First-principles data

| compound | symmetry | functional | remark | ΔEf [eV per atom] |
|---|---|---|---|---|
| AgAl6CuTi4 | C2/m, No. 12 | rev-vdW-DF2 | doubtful: it includes the strain energy of another functional's geometry | -0.4 |
| B4ScY | Immm, No. 71 | MS2 | doubtful: it includes the strain energy of another functional's geometry | -0.7 |